Pb$_4$CdS$_4$Se (Cm) / PBEsol / unit cell volume 499.6 Å³ / number of formula units Z 2